Simulation summary

| Crystal | Space group | Case | measured | Theory | Result |
|---|---|---|---|---|---|
| Ta5Mo3 | Pmm2, No. 25 | - | - | DFT-PBEsol | softest optical mode frequency at q = 0 (negative if unstable) 107.4 cm⁻¹; electron-phonon mass enhancement parameter λ 0.413; electronic MFP λe (T = 300 K) 8.600 nm |
| ferroelectric LiNbO3 | R3c | at 3 GPa | LiNbO3 (R3c) at ambient pressure: thermal conductivity = 4.18 W/(m K), thermal conductivity = 4.5 W/(m K) (single crystal, in the basal plane, 300 K), thermal conductivity = 4.4 W/(m K) (single crystal, along c, 300 K) | DFT-PBEsol | softest optical mode frequency at q = 0 (negative if unstable) 155.5 cm⁻¹; average lattice thermal conductivity at 300 K 5.208 W m-1 K-1; κL perpendicular to c at 300 K 4.744 W m-1 K-1; c-axis phonon thermal conductivity κph at T = 300 K 6.136 W m-1 K-1; directionally averaged lattice thermal conductivity at 300 K without isotope scattering 5.220 W m-1 K-1 |
| Y2MnRe3Al4C2 | Fmmm, No. 69 | - | - | DFT-r2SCAN | softest optical mode frequency at q = 0 (negative if unstable) 43.88 cm⁻¹ |
| GaAlS2Se | Cm, No. 8 | +0.5% (100) biaxial strain | - | DFT (LDA) | softest optical mode frequency at q = 0 (negative if unstable) 88.10 cm⁻¹ |
| ordered Cs0.5K0.5Br | R-3m, No. 166 | external pressure of 3 GPa | - | SG4 | softest optical mode frequency at q = 0 (negative if unstable) 76.72 cm⁻¹; direction-averaged optical dielectric constant 2.857; zero-frequency electronic refractive index (directional average) 1.690; optical birefringence (extraordinary minus ordinary) 0.016 |
| AgInTe2 | I-42m | - | - | GAM | softest optical mode frequency at q = 0 (negative if unstable) 29.85 cm⁻¹ |
| ordered CuHgScTe0.5S2.5 | P1, No. 1 | - | - | PET-OMAD-S (machine-learned potential) | softest optical mode frequency at q = 0 (negative if unstable) 25.60 cm⁻¹ |
| ordered Sn0.25Ge0.125Si0.625 | P3m1, No. 156 | +1.6% (0001) biaxial strain | - | DFT-HSE06 | softest optical mode frequency at q = 0 (negative if unstable) 50.74 cm⁻¹ |